r2SCAN+rVV10 run on B2 SmRh(111) on top of rhombohedral SrSn2As2(0001) finished: work of separation = 2.00 J/m², shortest distance across = 2.53 Å, contact potential = -0.01 eV
HSE06 run on orthorhombic Sr2Np2N5 (#46) finished: calculated least direct gap = 1.80 eV
PBEsol with spin–orbit coupling run on Ba2BiSb2 (Immm) finished: phonon energy below which half of the resistivity at 77 K lies = 6.9 meV
r2SCAN run on orthorhombic PaCm2O6 (#71) finished: volume = 13.4 Å³ per atom
r2SCAN run on tetragonal MgPd4Cu3 (#123) finished: quadrupole coupling size (Pd) = 28.4 MHz, highest NQR line (Pd) = 7.90 MHz
r2SCAN+rVV10 run on orthorhombic tellurium dioxide (#62) finished: mean electron mass = 0.42 electron masses
r2SCAN run on Cu2HgGe0.4Sn0.6S4 (#121), statistically disordered mixed crystal finished: mixing energy = 2.7 meV/atom, interaction parameter = 0.090 eV per shared site, density = 5.57 g/cm³, volume above Vegard's law = 0.0 %
r2SCANh run on monoclinic Ga2GeSi2As2Se2 (#5) finished: calculated least direct gap = 2.33 eV, density = 4.60 g/cm³
r2SCAN run on hexagonal ScV6Ge6 (20-21) (#191) finished: surface energy = 2.05 J/m²
r2SCAN+U shifted to the HSE06 gap run on Rb4CeAc3O8 (R-3m) finished: refractive index at 589 nm (across c) = 1.87, refractive index at 589 nm (along c) = 1.81
r2SCAN run on orthorhombic lanthanum indate (#74) finished: electrons per atom (filled shells, La 5d) = 1.2, band centre from the valence band top (filled shells, La 5d) = -2.23 eV, electrons per atom (filled shells, La 4f) = 0.2, band centre from the valence band top (filled shells, La 4f) = -1.50 eV, electrons per atom (filled shells, In 5s) = 0.5, band centre from the valence band top (filled shells, In 5s) = -4.89 eV
rVV10 run on NiO2 (P63mc), +1.5% biaxial strain in the (0001) plane, other dimensions held (remark: doubtful: it relaxed to a cell whose proportions differ from the given one's by over 8%) finished: lowest optical phonon at the zone centre (negative if imaginary) = 33.83 cm⁻¹
r2SCAN run on BaMg4Sn2 (P42/mnm) finished: field gradient Vzz (Ba) = -2.67 ×10²¹ V/m², field gradient's asymmetry (Ba) = 0.35, quadrupole coupling size (Ba) = 15.3 MHz, highest NQR line (Ba) = 7.79 MHz, field gradient Vzz (Mg) = 0.66 ×10²¹ V/m², field gradient's asymmetry (Mg) = 0.29
optB88-vdW run on tetragonal MgSc4Zr (#123) finished: volume = 23.4 Å³ per atom
r2SCAN run on Ti2Ni2GaSb (I-42d), (112) surface, ending in GaSb over 2 Ni, from the bulk band edges finished: surface electron affinity = 4.40 eV
r2SCAN run on tetragonal NdNiSb2 (#129) finished: width of hyperbolic range = 0.00 eV, mean interband ε2 from 800 to 2500 nm = 38
HSE06 run on monoclinic manganese(III) sulfate (#15) finished: calculated band gap = 2.84 eV
HSE06 run on orthorhombic CuGaTeS (011) (#24), terminated by Cu over Te, from the bulk band edges finished: surface electron affinity = 3.97 eV
r2SCAN run on orthorhombic V5MoRh2 (#38) finished: bulk modulus = 208 GPa
r2SCAN run on tetragonal HfAu4 (#87) finished: resistivity times mean free path along worst axis = 29.1 ×10⁻¹⁶ Ω m²
r2SCAN+rVV10 run on CuPd(110)–polar orthorhombic hafnia-structured HfO2(100) interface (remark: this method failed a lab check: a work of adhesion's change between two substrates) finished: work of separation = 1.28 J/m², work of adhesion (at most twice the metal's surface energy) = 1.28 J/m², contact angle = 110 degrees
EAM (force field) run on orthorhombic TaW4Ti (#35) finished: lowest optical phonon at the zone centre (negative if imaginary) = 46.47 cm⁻¹
r2SCAN+rVV10 run on amorphous Ge18Se29Te27S26 (remark: a learned potential made the glass; its conductivities tend to be high) finished: Cahill-Pohl minimum thermal conductivity at 300 K = 0.26 W/(m K), Cahill-Pohl minimum thermal conductivity at high temperature = 0.26 W/(m K), longitudinal speed of sound = 2.20 km/s, transverse speed of sound = 1.20 km/s
r2SCAN run on β-strontium orthosilicate (#14) finished: mean linear thermal expansion at 300 K = 10.9 ppm/K, fully quasi harmonic thermal expansion at 300 K = 11.8 ppm/K, mean Gruneisen parameter at 300 K = 1.31, thermal pressure at 300 K = 2.9 MPa/K, zero point swelling = 0.72 % of volume, volume at 300 K = 14.17 Å³/atom